Calculated properties

## cubic cesium manganese iodide (Pm-3m)
PBEsol results
electron effective mass: 0.23 electron masses

## Ba2ZrSnO6 (P4/mmm)
r2SCAN+rVV10 results
electron effective mass: 0.40 electron masses

## rhombohedral LiCo(CO3)2 (R-3)
r2SCAN+U results
electron effective mass: 7.10 electron masses

## tetragonal sodium hafnium oxide (Na6HfO5) (I4mm)
r2SCAN results
electron effective mass: 0.45 electron masses

## hexagonal sodium silver gold oxide (Na6AgAuO2) (P-6m2)
mTASK results
electron effective mass: 1.75 electron masses

## tetragonal rubidium cadmium tin telluride (Rb2CdSnTe4) (I-42m)
r2SCAN results
electron effective mass: 0.36 electron masses

## monoclinic Gd(NO3)(OH)2 (P2_1)
r2SCAN+rVV10 results
electron effective mass: 12.00 electron masses

## monoclinic titanium tetrabromide
r2SCAN+rVV10 results
electron effective mass: 13.00 electron masses

## monoclinic Ga2Se3S2 (Cm)
PBEsol results
remark: doubtful
electron effective mass: 0.23 electron masses

## orthorhombic Tl2PdICl3 (Amm2)
r2SCAN+rVV10 results
electron effective mass: 0.72 electron masses

## NiIn2SnO6 (R3)
HSE12 results
electron effective mass: 0.25 electron masses

## orthorhombic tin zinc oxide (Sn2ZnO3) (Pmn2_1)
HLE16 results
electron effective mass: 0.65 electron masses

## triclinic C14H15Cl2HgN3 (P-1)
r2SCAN+rVV10 results
electron effective mass: 9.90 electron masses

## monoclinic InAl2P2As (Cm)
MS-B86bl results
remark: doubtful
electron effective mass: 0.34 electron masses

## trigonal ScCsSe2O8 (P-3m1)
r2SCAN results
electron effective mass: 0.67 electron masses

## monoclinic potassium sodium copper arsenide (KNa3Cu2As2) (Pm)
r2SCAN+D3(BJ) results
electron effective mass: 0.25 electron masses